Computed values

When single-layer PbI2/TaN (100) is calculated with r2SCAN+rVV10 (remark: the sheet didn't stay whole), the contact work function is 3.096 eV.